{"formula": "AgB2S4O16", "sg": "#2", "xc": "DFT (r2SCAN)", "energy spacing ΔE between the α- and β-spin valence-band tops [eV]": 0.22}